Crystal  Method  Result
P4/nmm LiOH(001) on Fd-3m C(110), fit 2  r²SCAN+rVV10  shortest distance across the interface 2.27 angstrom
Fd-3m Si(100) on Pnma BiCuS2(001)  r²SCAN+rVV10  shortest distance across the interface 2.29 angstrom; interface dipole barrier -0.308 eV